{"compound": "Cu2SiTe3", "space_group": "Cc", "system": "As substituting for Te (site 3 of 3), 1 in 18", "method": "r2SCAN", "energy of substitution [eV]": 0.46}
{"compound": "triclinic As2Te3", "space_group": "No. 2", "system": "substitutional Bi impurity at the As site (Bi_As) (3-fold site), substituted fraction x = 1/20", "method": "PET-OMat-S+D3(BJ) (machine-learned potential)", "energy of substitution [eV]": -0.30}
{"compound": "Ru2CoAl3", "space_group": "P-3m1", "system": "Ag substituting for Ru, 1 in 12", "method": "r²SCAN+rVV10", "remark": "doubtful", "energy of substitution [eV]": 0.82}
{"compound": "Co7Si", "space_group": "Fm-3m", "system": "Ge substituting for Si, 1 in 4", "method": "HSE06", "remark": "doubtful: it includes the strain energy of another functional's geometry", "energy of substitution [eV]": 0.61}